DFT results

compound	space group	theory	remark	net moment [μB/formula unit]
InRh3V4O16	P2/m	DFT-r2SCAN	-	0.00
Mg4VO5	R-3m	r²SCAN+U	-	0.00
iron platinum (FePt)	R3̄m	LDA (VWN)	-	3.05
Np₂AgK₂Se₆	P1̄	r²SCAN+rVV10	-	0.00
CrTaHfN₃	C2/m	DFT-r2SCAN	another spin order may be lower	2.53
FeNiAgF₆	P3̄1c	r²SCAN+U	-	0.00
Cu3SnF8	C222	DFT-r2SCAN	-	1.00
C15 ScAl2	Fd-3m	DFT-r2SCAN	-	0.00
LuSeF	I4/mmm	DFT-r2SCAN	-	0.00
zircon-type thulium vanadate	-	DFT-r2SCAN	other calculations of this phase find no net moment	2.00
CoIrSc₄	P4/mmm	PBEsol+SOC	another spin order may be lower	0.63
Sr4N2Te	R-3m	r²SCAN+rVV10	-	0.00